DFT results

Crystal  Space group  Theory  Colour parameter L*  CIELAB a*  CIE 1976 b* coordinate  CIELAB chroma C*
TiW  Pmmn  DFT-r2SCAN  79  -1  3  3